Computed values

Crystal  Space group  Theory  Remark  Result
ZnPb2Se3  P-3m1  SevenNet-l3i5 (machine-learned potential)  -  unit cell volume 156.8 Å³; number of atoms in the cell 6; volume per atom 26.13 Å³
o-Ni4B3  -  BLYP  -  unit cell volume (Z = 4) 246.4 Å³
Ti6Ga2N  P-3m1  LDA  -  volume of the conventional unit cell (9 atoms) 125.8 Å³; volume per atom 13.98 Å³
RbO3Cl  R3m  MS2  -  unit cell volume (hexagonal axes) 268.0 Å³; number of formula units Z 3
Ca2PbH  P4/nmm  LDA  -  conventional cell volume (8 atoms) 176.6 Å³
Hf3TiS2Se6  C2  r²SCAN+D3(BJ)  -  conventional cell volume 567.6 Å³; number of formula units Z 2; volume per atom 23.65 Å³
CoSbF6  P-1  r²SCAN+U+rVV10  -  unit cell volume (Z = 8) 848.6 Å³
ZrTaC  P2/m  r2SCAN  -  volume of the unit cell 92.83 Å³; number of formula units Z 2
Sr2Au5Sn3  Ibam  r2SCAN  -  unit cell volume (Z = 4) 980.0 Å³
Pd2AgCd3  P4/mmm  r2SCAN  -  conventional cell volume (6 atoms) 105.2 Å³
ordered Hf0.5Zr0.5SnTe4  I-4m2  r2SCAN  -  unit cell volume (24 atoms) 844.0 Å³
ordered Hf0.25Zr0.75PdGe  Pm  r2SCAN  -  conventional cell volume (12 atoms) 204.5 Å³
Ag2TeO2  P21/m  r²SCAN+rVV10  -  volume of the conventional unit cell 562.5 Å³; number of atoms in the cell 30; volume per atom 18.75 Å³
In3Cu5O4  C2/m  SevenNet-0 (machine-learned potential)  -  unit-cell volume (24 atoms) 383.6 Å³; volume per atom 15.98 Å³
Ta2AlB6  R-3m  PBE  -  cell volume (hexagonal axes) 244.0 Å³; number of formula units Z 3
monoclinic InGaO3  C2/m  PBE  -  cell volume V (Z = 4) 241.4 Å³; volume per atom 12.07 Å³
BaCu2GeO4  I41/acd  r²SCAN+U  -  unit cell volume (Z = 8) 1027 Å³
Na2In3Ge  P3m1  r2SCAN  -  volume of the unit cell (6 atoms) 150.2 Å³; volume per atom 25.04 Å³
MgCdCo2O4  Pm  PBEsol  not the ground state  volume of the conventional unit cell 100.3 Å³; number of formula units Z 1
Sr2Mg2HfScAu4  C222  LDA  -  unit cell volume 458.5 Å³; number of formula units Z 2
GeSi2O6  Pbcn  r2SCAN  -  cell volume (Z = 4) 386.3 Å³
AgInCr2O8  I-4  MACE-MPA-0 (machine-learned potential)  -  unit cell volume 296.2 Å³; number of formula units Z 2
Zr6N2O  Pnnm  r2SCAN  -  volume of the conventional unit cell (Z = 2) 290.0 Å³
Sc3AgGa5  P-62m  HSE06  -  unit cell volume (9 atoms) 161.7 Å³